Computed values

| Formula | Symmetry | Theory | Result |
|---|---|---|---|
| SiC2N4 (100) (Pn-3m)/KLuS2 (0001) (R-3m) stack | - | r2SCAN+rVV10 | shortest interfacial contact distance 2.69 Å |
| Cm3ReN6 | No. 36 | DFT (r2SCAN) | magnetic moment at the Re site 0.04 Bohr magnetons |